With r2SCAN+D3(BJ), we obtain for MgSnBr6 in R-3 (+1.5% biaxial strain in the (0001) plane) a minimum optical phonon frequency ω_min at the Γ point (imaginary modes negative) of 55.81 cm-1, an average high-frequency dielectric constant of 4.465 and a n_avg (long-wavelength limit, mean over directions) of 2.113.
Calculations on Nb2Pd in I4/mcm ((001) biaxial strain, ε∥ = -2.4%, ε⊥ = 0) with DFT (PBEsol) yield a minimum optical phonon frequency ω_min at the Γ point (imaginary modes negative) of 89.51 cm-1.
With DFT (PBEsol), we obtain for CuAuO2 in P6_3/mmc (remark: doubtful) a minimum optical phonon frequency ω_min at the Γ point (imaginary modes negative) of 51.52 cm-1.
With r2SCAN meta-GGA, we obtain for Cs2AsF5 in I4mm a minimum optical phonon frequency ω_min at the Γ point (imaginary modes negative) of 49.66 cm-1.
Calculations on TaPtZn2 in P4mm with PET-OMat-S (machine-learned potential) yield a minimum optical phonon frequency ω_min at the Γ point (imaginary modes negative) of 94.32 cm-1.
With SevenNet-0 (machine-learned potential), we obtain for Sn7Se5Te2 in R-3m ([11-20], [0001] shear strain component = +6.75%) a minimum optical phonon frequency ω_min at the Γ point (imaginary modes negative) of -41.56 cm-1.
With DFT (PBEsol), we obtain for ZrRhPdAu in Pmmm (-1.6% uniaxial strain along [010]) a minimum optical phonon frequency ω_min at the Γ point (imaginary modes negative) of 118.8 cm-1.
With r2SCAN+D3(BJ), we obtain for nitrosyl chloride in P2_1/c (at 4 GPa) a minimum optical phonon frequency ω_min at the Γ point (imaginary modes negative) of 57.92 cm-1.
With MACE-MPA-0+D3(BJ) (machine-learned potential), we obtain for CaAl2SnO6 in P-3m1 a minimum optical phonon frequency ω_min at the Γ point (imaginary modes negative) of 108.7 cm-1.
With r2SCAN meta-GGA, we obtain for SrCaMgTeO6 in Cm a minimum optical phonon frequency ω_min at the Γ point (imaginary modes negative) of 46.32 cm-1, an average high-frequency dielectric constant of 3.459 and a n_avg (long-wavelength limit, mean over directions) of 1.860.
With r2SCAN meta-GGA, we obtain for RhCu2In in P4/mmm (-1.2% uniaxial strain along [001]) a minimum optical phonon frequency ω_min at the Γ point (imaginary modes negative) of 125.3 cm-1.
With MEAM (force field), we obtain for Mn3FeNi2 in P4/mmm ((110) in-plane biaxial strain of -1.5%) a minimum optical phonon frequency ω_min at the Γ point (imaginary modes negative) of 129.2 cm-1.